First-principles data

| Formula | Space group | Functional | Result |
|---|---|---|---|
| CrPd2Ag | P4/mmm | OFR2 | unit cell volume 59.79 Å³; number of atoms in the cell 4 |
| Rb3CePa2O9 | P-3m1 | r2SCAN meta-GGA | unit cell volume (Z = 1) 253.4 Å³ |
| triclinic KNa$_{2}$BaFeTi$_{3}$Si$_{4}$O$_{18}$ | #1 | r2SCAN+U | unit cell volume 379.8 Å³; number of atoms in the cell 30 |
| monoclinic Fe$_{4}$Ti$_{2}$O$_{9}$ | #15 | r2SCAN+U | unit cell volume 629.4 Å³; number of formula units Z 4 |
| CsCl-type CoAl | - | EAM (force field) | unit cell volume (Z = 1) 21.88 Å³ |
| La2Mn7O10 | I-4m2 | r2SCAN+U | unit cell volume 531.2 Å³; number of formula units Z 2; volume per atom 13.98 Å³ |
| orthorhombic CsRbSnFI$_{5}$ | #44 | PET-MAD-S 1.6 (machine-learned potential) | unit cell volume (18 atoms) 767.5 Å³ |
| orthorhombic MnF$_{3}$ | #55 | r2SCAN+U | unit cell volume 111.7 Å³; number of atoms in the cell 8 |
| rhombohedral In$_{2}$Ga$_{2}$PAs$_{3}$ | #160 | SevenNet-0 (machine-learned potential) | unit cell volume (hexagonal axes) 619.5 Å³; number of formula units Z 3 |
| cubic BaSrTiRuO$_{6}$ | #216 | HSE06 hybrid DFT | unit cell volume (Z = 4) 489.3 Å³ |
| rhombohedral In$_{3}$Ga$_{4}$P$_{7}$ | #160 | PET-OMAD-S (machine-learned potential) | unit cell volume (hexagonal axes, Z = 3) 939.2 Å³; volume per atom 22.36 Å³ |
| rhombohedral Th$_{3}$AsN$_{3}$ | #160 | r2SCAN meta-GGA | unit cell volume (hexagonal axes) 411.2 Å³; number of atoms in the cell 21 |
| η-AuSn4 | Ccce | revPBE+D3(BJ) | unit cell volume (Z = 4) 498.6 Å³; volume per atom 24.93 Å³ |
| Bi2STeH2 | P-3m1 | DFT-LDA | unit cell volume 110.7 Å³; number of atoms in the cell 6 |
| orthorhombic Ru$_{4}$Rh$_{2}$CoCuAl$_{8}$ | #65 | vdW-DF-C09 | unit cell volume 421.2 Å³; number of atoms in the cell 32 |
| tetragonal Rb$_{3}$Nb(O$_{2}$)$_{4}$ | #121 | r2SCAN meta-GGA | unit cell volume (Z = 2) 401.5 Å³; volume per atom 16.73 Å³ |